DFT (r2SCAN) run on In₂NSb (R3m, no. 160) finished: calculated band gap = 0.00 eV
HSEsol run on InGaSnCl6 (Pna21) finished: calculated band gap = 4.17 eV